Computed values

AgFe(CO3)2 (space group R-3)
functional: r2SCAN+U
mass-specific isochoric heat capacity at 298 K: 0.557 kJ/(kg K)

Rb6OBr4 (space group R-3c)
functional: r2SCAN+rVV10
mass-specific isochoric heat capacity at 298 K: 0.316 kJ/(kg K)

CuIn₅S₈ (space group C2, no. 5)
functional: r2SCAN
mass-specific isochoric heat capacity at 298 K: 0.357 kJ/(kg K)

GeSb₄Te₆S (space group P3̄m1, no. 164)
functional: r2SCAN+rVV10
mass-specific isochoric heat capacity at 298 K: 0.216 kJ/(kg K)